Formula  Space group  Method  Result
NaSbSSe  R3m  PET-OMAD-S (machine-learned potential)  G_H 17.23 GPa; VRH-averaged elastic modulus E 45.03 GPa; C11 71.94 GPa; C12 25.96 GPa; C13 21.21 GPa; C33 69.43 GPa
NiIrTe6  R-3  DFT-r2SCAN  R at λ = 450 nm 58 %; R at λ = 550 nm 63 %; R at λ = 633 nm 66 %; R at λ = 650 nm 66 %
Cs2Ac2NpSe6  C2/m  r²SCAN+rVV10  m*_h,b 1.6 mₑ; a-axis hole effective mass 4.7 mₑ
KScCdF6  P312  DFT-PBEsol  lowest optical-branch frequency at the BZ center (negative for an imaginary mode) 68.72 cm⁻¹; direction-averaged optical dielectric constant 2.132; polarization-averaged long-wavelength refractive index 1.460; optical anisotropy Δn (n_e − n_o) -0.088